{"formula": "CsYCdN₂", "sg": "P-4m2, tetragonal", "xc": "r2SCAN", "conventional cell volume [Å³]": 124.1, "number of atoms in the cell": 5, "volume per atom [Å³]": 24.81}
{"formula": "SiGe₅Sb₈", "sg": "Pm, monoclinic", "xc": "PET-MAD-S 1.6 (machine-learned potential)", "conventional cell volume [Å³]": 442.6, "number of formula units Z": 1}
{"formula": "Sc₃Ti₂Ge₃", "sg": "Cmcm, orthorhombic", "xc": "r2SCAN", "conventional cell volume [Å³]": 613.1, "number of atoms in the cell": 32}
{"formula": "Al₃PSb₂", "sg": "P3m1, trigonal", "xc": "TPSS", "conventional cell volume [Å³]": 159.8, "number of atoms in the cell": 6}
{"formula": "AuPdSn₂", "sg": "P-31m, trigonal", "xc": "PBEsol", "conventional cell volume [Å³]": 250.7, "number of atoms in the cell": 12}
{"formula": "Co₃Sn₄", "sg": "R-3m, rhombohedral", "xc": "HSE06", "conventional cell volume (hexagonal axes) [Å³]": 357.0, "number of formula units Z": 3}
{"formula": "zinc-blende CdSe", "sg": "F-43m", "xc": "HSE06+D3", "conventional cell volume (8 atoms) [Å³]": 221.7, "volume per atom [Å³]": 27.71}
{"formula": "TaPt2", "sg": "I4/mmm", "xc": "PBEsol", "conventional cell volume [Å³]": 95.53, "number of atoms in the cell": 6}
{"formula": "BiGaO₃", "sg": "P2₁/c, monoclinic", "xc": "HSE06", "conventional cell volume (20 atoms) [Å³]": 294.7, "volume per atom [Å³]": 14.74}
{"formula": "Cs₂Se", "sg": "Fdd2, orthorhombic", "xc": "r²SCAN+rVV10", "conventional cell volume [Å³]": 1105, "number of atoms in the cell": 24}
{"formula": "YbGa", "sg": "Pm-3m, cubic", "xc": "r2SCAN", "conventional cell volume (Z = 1) [Å³]": 44.74}
{"formula": "B1 TaC", "xc": "rSCAN", "conventional cell volume (8 atoms) [Å³]": 88.65, "volume per atom [Å³]": 11.08}